[PBEsol] 2H-SiC, (11-20) plane strained biaxially by -0.8%: ε⊥ (normal to the (11-20) plane) = 0.283 %
[PBEsol] wurtzite GaN [P63mc], +1.6% biaxial strain in the (11-20) plane (remark: doubtful): ε⊥ (normal to the (11-20) plane) = -0.969 %